Computed values

Within PET-MAD-S 1.6 (machine-learned potential), tetragonal Al6Ga4HfTi [I-42m] is found to have a unit cell volume of 410.8 Å³, a number of atoms in the cell of 24 and a volume per atom of 17.12 Å³.